crystal & space group & theory & result \\
\hline
O7 Sc2 Si2 & P2$_1$/c & r2SCAN+rVV10 & unit-cell volume 506.9 Å³; number of formula units Z 4 \\
NaYO2 & C2/c & DFT-r2SCAN & unit-cell volume 434.9 Å³; number of atoms in the cell 32 \\
Cu1 Lu1 Se3 Sr1 & Cmcm & DFT-PBEsol & unit-cell volume 547.7 Å³; number of atoms in the cell 24 \\
Au1 Cu1 Pd2 Zn1 & Cmcm & PET-OMat-S (machine-learned potential) & unit-cell volume 297.7 Å³; number of atoms in the cell 20 \\
ordered Ta$_{0.125}$Nb$_{0.875}$N & Pmm2 & DFT-PBEsol & unit-cell volume (16 atoms) 166.9 Å³; volume per atom 10.43 Å³ \\
Ni1 V5 & P2/m & r2SCAN+rVV10 & unit-cell volume (Z = 1) 75.64 Å³ \\
Hf3Ti7Ga3Sb3 & P-62m & DFT-r2SCAN & unit-cell volume 293.8 Å³; number of formula units Z 1 \\
Ba2PtS3 & Immm & r2SCAN+rVV10 & unit-cell volume (12 atoms) 319.9 Å³ \\
Ge2 Pd1 Y1 & Cmcm & r2SCAN+rVV10 & unit-cell volume (Z = 4) 306.4 Å³ \\
Al2 Pt4 Y1 & P4$_2$/mnm & DFT-PBE & unit-cell volume 242.2 Å³; number of atoms in the cell 14 \\
L12 YPd$_3$ & - & DFT (LDA) & unit-cell volume 64.80 Å³; number of atoms in the cell 4 \\
NbCu3 & Fm-3m & WC & unit-cell volume 207.0 Å³; number of formula units Z 4 \\
TaNb3Ni2Si4 & Cm & DFT-PBEsol & unit-cell volume 278.7 Å³; number of atoms in the cell 20 \\
Al1 Mo3 Nb3 Sn1 & R3 & DFT-r2SCAN & unit-cell volume (hexagonal axes) 405.4 Å³; number of formula units Z 3 \\
Cu3 Sb1 Te4 & I$\bar{4}$2m & PET-OMat-S (machine-learned potential) & unit-cell volume (Z = 2) 457.0 Å³; volume per atom 28.56 Å³ \\
MgIn2Zr2S8 & Imm2 & DFT-r2SCAN & unit-cell volume 610.7 Å³; number of atoms in the cell 26; volume per atom 23.49 Å³ \\
SnSiGe2 & P3m1 & GFN1-xTB (tight binding) & unit-cell volume 102.2 Å³; number of formula units Z 1 \\
Cu2 F6 K1 Rb1 & Fm$\bar{3}$m & PET-OMat-S (machine-learned potential) & unit-cell volume 554.4 Å³; number of atoms in the cell 40 \\
Al1 O3 Sn1 & P$\bar{3}$1m & DFT-r2SCAN & unit-cell volume 138.1 Å³; number of formula units Z 2; volume per atom 13.81 Å³ \\
CdSiF6 & R-3 & PET-MAD-S 1.6 (machine-learned potential) & unit-cell volume (hexagonal axes, Z = 3) 295.1 Å³ \\
La1 Pd4 Y3 & Pm & DFT-r2SCAN & unit-cell volume (8 atoms) 184.2 Å³ \\
MgZrZn & P4/nmm & SOGGA11 & unit-cell volume 124.5 Å³; number of formula units Z 2 \\
Ag2 Mg1 Zn1 & Fm$\bar{3}$m & DFT-r2SCAN & unit-cell volume 265.1 Å³; number of formula units Z 4; volume per atom 16.57 Å³ \\
As1 Rb1 Te2 & R3m & DFT-PBEsol & unit-cell volume (hexagonal axes) 393.8 Å³; number of formula units Z 3 \\
Ag1 Au2 In2 Sn1 & P$\bar{4}$m2 & PET-OMat-S (machine-learned potential) & unit-cell volume (Z = 1) 143.5 Å³ \\
Mg2 Zn1 & P$\bar{6}$m2 & DFT-PBE & unit-cell volume 119.9 Å³; number of atoms in the cell 6 \\
Bi1 Ge2 Ir3 Ta1 Ti1 V1 & Cm & DFT-r2SCAN & unit-cell volume (18 atoms) 328.0 Å³; volume per atom 18.22 Å³ \\
Ti2CrRh & P4/mmm & vdW-DF3-opt2 & unit-cell volume (Z = 1) 56.00 Å³ \\
Ca3 In1 P3 & Pnma & DFT-r2SCAN & unit-cell volume (28 atoms) 674.2 Å³; volume per atom 24.08 Å³ \\
Ba1 Fe2 Se3 & Pm & r2SCAN+rVV10 & unit-cell volume (Z = 2) 295.9 Å³ \\
CaY2H6 & I4/mmm & DFT-r2SCAN & unit-cell volume (18 atoms) 217.8 Å³ \\
B1 P1 & P$\bar{6}$m2 & r2SCAN+rVV10 & unit-cell volume (4 atoms) 65.54 Å³; volume per atom 16.38 Å³ \\